First-principles data

Measurements on UK3F7 (phase not stated) find a refractive index of 1.41 (at 589 nm, least principal value). We ran r2SCAN+U shifted to the HSE06 gap on tetragonal UK3F7 [I41/a] and found that its n_∞ is 1.47, its high-frequency dielectric constant ε_∞ is 2.15, its refractive index at a wavelength of 589 nm is 1.47, its static electronic birefringence is 0.001, its birefringence (λ = 589 nm) is 0.001 and its Abbe number V_d is 78.
When rhombohedral Ga2BeO4 [R-3] is calculated with derived from the study of a defect (r2SCAN, against HSE06's band edges), and from the study of self-trapping (r2SCAN, with the carrier's self-interaction removed), the energy cost of replacing a hole with a proton is -1.38 eV.
When orthorhombic VCoCs2S4 [Fddd] is calculated with r2SCAN+rVV10, the theoretical minimum direct band gap is 0.71 eV.
We ran r²SCAN on Sb_Si substitutional impurity at the NiSi(001)∥Si(001) interface (1.12 × 10¹⁴ atoms per square centimeter) (remark: the contact is strongly strained; a lone dopant may differ; an idealized interface; this method failed its lab check) and found that its ΔE vs. main interface site (Si site, Si interior) is 1.23 eV, its substitutional impurity energy in the seventh atomic plane of silicon, referenced to the principal interface site is 0.99 eV, its solute energy relative to the main interface site (Si site, third atomic layer on the Si side) is 0.44 eV, its energy difference ΔE (substitutional site in the 2nd Si atomic plane minus main interfacial site) is 0.00 eV, its site energy w.r.t. the main interface site (substitutional, 1st Si atomic layer) is 0.01 eV and its energy change on moving the impurity from the main interface site to the Si site in the second atomic layer of NiSi is 0.28 eV.
We ran PET-OMat-S (machine-learned potential) on hexagonal AuAgBa2P2 [P-6m2] and found that its lowest q = 0 optical phonon frequency ν_opt (minus sign if imaginary) is 57.30 cm⁻¹.
We ran r²SCAN on trigonal Rb3As5O9 [P31m] and found that its theoretical minimum direct band gap is 3.62 eV.
When Cs3Sr2PuO6 [C2/m] is calculated with r²SCAN, the ΔH_f is -2.51 eV atom⁻¹.
When tetragonal Ga2Ba4Te2S5 [P4/mbm] is calculated with r2SCAN+rVV10, the minimum Ga–S interatomic distance is 2.26 Å, the minimum Ga–Te interatomic distance is 2.66 Å and the minimum Ba–S interatomic distance is 3.10 Å.
When tetragonal GaTh2 [I4/mcm] is calculated with r²SCAN, the bulk modulus B_0 is 73 GPa.
We ran r²SCAN on the (001) tetragonal Mo4W3 surface [I4/mmm] and found that its surface energy is 3.54 J/m2.
We ran HSE on a neutral O vacancy in SrRhCoO6 [P312] (27-atom cell) and found that its N(E) within ~0.4 eV of E_F is 0.013 states/eV per atom, its net spin magnetic moment per cell is 6 μ_B and its maximum site-projected spin moment is 1.028 μ_B.
We ran GGA-PBEsol on tetragonal Ni2IrMgC [P4/mmm] and found that its lowest q = 0 optical phonon frequency ν_opt (minus sign if imaginary) is 120.8 cm⁻¹, its ab-plane electron-phonon resistivity at room temperature is 36.20 uOhm cm, its c-axis resistivity due to electron-phonon scattering at room temperature is 33.57 uOhm cm, its λ_ep is 0.614 and its electron mean free path λ (300 K) is 5.208 nm.
We ran r²SCAN on monoclinic tristrontium tungstate [P21/c] (for T = 300 K) and found that its grain-interior phonon thermal conductivity parallel to a at 100 nm grain size is 1.4 W/mK, its b-axis lattice thermal conductivity of a single 100 nm grain is 1.4 W/mK and its intragranular κ_lat along the c axis (grain size 100 nm) is 1.5 W/mK.
We ran r²SCAN on cubic Zn3CuTe4 [P-43m] and found that its a-axis length is 6.040 Å, its mass per unit volume is 5.804 g cm⁻³, its nearest-neighbor distance averaged over all atoms is 2.588 Å, its shortest center-to-vertex distance in the Te coordination polyhedron is 2.560 Å and its largest Te–ligand distance in the first coordination shell is 2.634 Å.
When monoclinic CuSrNaS2 [P2/c] is calculated with r²SCAN, the hole effective mass m_h* at 7° from [100] is 0.85 mₑ, the b-axis hole effective mass is 1.6 mₑ and the effective mass of holes at 7° to the ab-plane normal is 1.6 mₑ.
We ran r2SCAN+U shifted to the HSE06 gap on rhombohedral K2MnC2O6 [R-3m] and found that its n_∞ is 1.64, its high-frequency dielectric constant ε_∞ is 2.69, its refractive index at a wavelength of 589 nm is 1.66, its static electronic birefringence is 0.166, its birefringence (λ = 589 nm) is 0.177 and its Abbe number V_d is 54.